Calculated properties

With r2SCAN+rVV10, we obtain for Cu2SiTe2Se (Cmc21, #36) a shear modulus of 29 GPa and a Young's modulus of 75 GPa.

Calculations on Al2WSiON4 (P63mc, #186) with r2SCAN+rVV10 yield a shear modulus of 106 GPa and a Young's modulus of 260 GPa.

With r2SCAN+rVV10, we obtain for La4Sb2Te (I-42d, #122) a shear modulus of 31 GPa and a Young's modulus of 79 GPa.

With r2SCAN, we obtain for KSrCuH4 (P21/m, #11) a shear modulus of 12.3 GPa, a Young's modulus of 31.3 GPa, a Poisson's ratio (μ) of 0.27, a density of 2.84 g/cm3, a B of 21.8 GPa and a universal anisotropy index A^U of 1.5.

With r2SCAN, we obtain for Ba2SrB18 (P4/mmm, #123) a shear modulus of 132 GPa, a Young's modulus of 307 GPa, a Poisson's ratio (μ) of 0.16, a density of 4.04 g/cm3, a B of 151 GPa and a universal anisotropy index A^U of 0.51.

Calculations on Cs2W3O9(TeO3) (P63) with r2SCAN+rVV10 yield a shear modulus of 34 GPa and a Young's modulus of 87 GPa.

Experimentally, NaAgF4 (I4/mcm) has a density of 4.23 g/cm³ (KBrF4 type, powder, X-ray density). With r2SCAN, we obtain for NaAgF4 (I4/mcm) a shear modulus of 22.6 GPa, a Young's modulus of 57.6 GPa, a Poisson's ratio (μ) of 0.27, a density of 4.35 g/cm3, a B of 42.0 GPa and a universal anisotropy index A^U of 0.14.

Calculations on SrNi2Sn (R-3m, #166) with r2SCAN yield a shear modulus of 31.2 GPa, a Young's modulus of 81.4 GPa, a Poisson's ratio (μ) of 0.30, a density of 6.23 g/cm3, a B of 63.9 GPa and a universal anisotropy index A^U of 2.1.

With r2SCAN+U, we obtain for mullite-type Bi2Fe4O9 a shear modulus of 45 GPa and a Young's modulus of 116 GPa.

Calculations on BaAgInSn2 (I4mm, #107) with r2SCAN+rVV10 yield a shear modulus of 19 GPa and a Young's modulus of 52 GPa.

Calculations on SrGa4 (I4/mmm, #139) with r2SCAN yield a shear modulus of 32.1 GPa, a Young's modulus of 81.5 GPa, a Poisson's ratio (μ) of 0.27, a density of 5.82 g/cm3, a B of 58.3 GPa and a universal anisotropy index A^U of 0.32.

Calculations on NaFe3(SO4)2(OH)6 (C2, #5) with r2SCAN+U yield a shear modulus of 40 GPa and a Young's modulus of 99 GPa.